{"formula": "BaNi2GeP", "sg": "P4/nmm", "xc": "r²SCAN", "magnetic moment [μB per formula unit]": 0.00}
{"formula": "Ba5Lu2Hf5O18", "sg": "Pm", "xc": "HSE", "magnetic moment [μB per formula unit]": 0.00}